Calculations on Ta$_2$Pd$_4$Ag$_3$ in C2/m with PBEsol yield a formation energy of -0.19 eV/atom.